Calculated properties

Q: What does r²SCAN give for CeIrN [P4_2/mmc]?
A: The cell volume V (6 atoms) is 103.7 Å³.